DFT results

With r2SCAN, we obtain for rock-salt tin monophosphide (space group Fm-3m) a unit cell volume (Z = 4) of 171.2 Å³ and a volume per atom of 21.40 Å³.
With r2SCAN, we obtain for Sn5SeS4 (space group Cmc21) a unit cell volume (40 atoms) of 1056 Å³ and a volume per atom of 26.41 Å³.
With PET-OMAD-S (machine-learned potential), we obtain for tetragonal silicon disulfide (space group I-42d) a unit cell volume of 261.2 Å³, a number of atoms in the cell of 12 and a volume per atom of 21.77 Å³.
With r2SCAN, we obtain for Rh4GeP (space group P4/mmm) a unit cell volume (6 atoms) of 87.96 Å³.
With PET-OMat-S (machine-learned potential), we obtain for Al2NP (space group P3m1) a unit cell volume of 61.01 Å³, a number of formula units Z of 1 and a volume per atom of 15.25 Å³.
Calculations on Be2GeSiAs4 (space group Pc) with r2SCAN+rVV10 yield a unit cell volume of 306.9 Å³ and a number of formula units Z of 2.
Calculations on Zr12Pb3O10 (space group Fm-3m) with r2SCAN yield a unit cell volume of 3120 Å³ and a number of formula units Z of 8.
Calculations on HfBa2Se4 (space group P21/m) with r2SCAN+rVV10 yield a unit cell volume of 460.7 Å³, a number of atoms in the cell of 14 and a volume per atom of 32.91 Å³.
Calculations on Lu2SrBa2O5Te (space group I4/mmm) with BEEF-vdW yield a unit cell volume of 904.5 Å³ and a number of atoms in the cell of 44.
With PBEsol, we obtain for SnLaMg (space group P4/nmm) a unit cell volume of 165.0 Å³ and a number of atoms in the cell of 6.
Calculations on CrLiKCl6 (space group F-43m) with PBEsol yield a unit cell volume (Z = 4) of 825.7 Å³ and a volume per atom of 22.94 Å³.
Calculations on Sn5Sb6 (space group R-3m) with r2SCAN yield a unit cell volume (hexagonal axes, 33 atoms) of 962.3 Å³.
With rev-vdW-DF2, we obtain for GeSb2S2Te2 (space group R3m) a unit cell volume (hexagonal axes) of 558.2 Å³, a number of atoms in the cell of 21 and a volume per atom of 26.58 Å³.
With GFN1-xTB (tight binding), we obtain for indium nitride (space group F-43m) a unit cell volume (8 atoms) of 139.3 Å³.
Calculations on Nb3TaS8 (space group C2/m) with rVV10 yield a unit cell volume of 477.8 Å³, a number of formula units Z of 2 and a volume per atom of 19.91 Å³.
Calculations on BeU4BN2 (space group R3m) with r2SCAN yield a unit cell volume (hexagonal axes) of 350.9 Å³ and a number of atoms in the cell of 24.
Calculations on Sc2InAlO6 (space group R3) with SevenNet-0 (machine-learned potential) yield a unit cell volume (hexagonal axes) of 342.1 Å³ and a number of formula units Z of 3.
Calculations on Pb2SnSe2Te (space group I4mm) with MACE-MPA-0 (machine-learned potential) yield a unit cell volume (Z = 2) of 376.1 Å³.
Calculations on NbCo2Si (space group Fm-3m) with LDA yield a unit cell volume (Z = 4) of 190.8 Å³.
Calculations on AlAuSr2 (space group R3m) with r2SCAN+D3(BJ)-ATM+SOC yield a unit cell volume (hexagonal axes, 12 atoms) of 421.2 Å³.
With MACE-MPA-0+D3(BJ) (machine-learned potential), we obtain for cubic HfO2 (space group Fm-3m) a unit cell volume (Z = 4) of 128.6 Å³.
Calculations on GaAl7In2Au6Ca4 (space group I-42m) with PBEsol yield a unit cell volume of 817.4 Å³ and a number of formula units Z of 2.
Calculations on Sn4Ir4Ra3 (space group I-43m) with r2SCAN+rVV10 yield a unit cell volume of 572.2 Å³ and a number of formula units Z of 2.
Calculations on Ba4O3F2 (space group C2/m) with r2SCAN yield a unit cell volume (18 atoms) of 422.1 Å³.